First-principles data

RhPd2AgIn4 in R-3m by r2SCAN meta-GGA → distance to the convex hull 84 meV per atom, cohesive energy (E_coh) 3.66 eV per atom, DOS at the Fermi level 0.42 per eV per atom, unrenormalized Sommerfeld coefficient γ0 7.84 mJ/(mol K²), crystal density 10.34 g/cm³
GaMoTiC in P-6m2, #187 by r2SCAN meta-GGA → distance to the convex hull 31 meV per atom, cohesive energy (E_coh) 5.75 eV per atom, DOS at the Fermi level 0.48 per eV per atom, unrenormalized Sommerfeld coefficient γ0 4.52 mJ/(mol K²), crystal density 7.06 g/cm³
NiBe2 in Fddd by r2SCAN, harmonic → band-edge frequency ratio f_upper/f_lower of the first phononic bandgap calculated with r2SCAN (1 if no gap exists) 1, zero-point energy (ZPE) calculated with r2SCAN 72.7 meV per atom, vibrational entropy S_vib at 298 K (r2SCAN) 47.1 J/(mol K)
CuSe in Cmcm by r2SCAN+rVV10 → distance to the convex hull 75 meV per atom, cohesive energy (E_coh) 3.53 eV per atom, DOS at the Fermi level 0.42 per eV per atom, unrenormalized Sommerfeld coefficient γ0 1.98 mJ/(mol K²), crystal density 6.04 g/cm³; vs experiment: CuSe (P63/mmc): cohesive energy = 603 kJ/mol (heats of formation); CuSe (klockmannite (α), P63/mmc): density = 5.99 g/cm³
MgCr2O6 in Amm2 by r2SCAN+U → vibrational entropy S_vib at T = 50 K 15.3 J/(mol K), vibrational entropy S_vib at T = 100 K 43.2 J/(mol K), vibrational entropy S_vib at T = 200 K 104.4 J/(mol K), vibrational entropy S_vib at T = 298 K 159.3 J/(mol K), vibrational entropy S_vib at T = 600 K 285.3 J/(mol K), vibrational entropy S_vib at T = 1000 K 392.4 J/(mol K)
Pd₄CdSc in F-43m, #216 by PBEsol+DMFT → electronic specific heat coefficient 5.802 mJ/(mol K²)
Rh4AsP in P4/mmm by r2SCAN meta-GGA → distance to the convex hull 11 meV per atom, cohesive energy (E_coh) 5.34 eV per atom, DOS at the Fermi level 0.32 per eV per atom, unrenormalized Sommerfeld coefficient γ0 4.44 mJ/(mol K²), crystal density 9.78 g/cm³
V₅S₂Se₄Te₄ in P3m1, #156, keeping the Sn₅S₂Se₄Te₄ lattice by PBEsol+DMFT → electronic specific heat coefficient 290.1 mJ/(mol K²)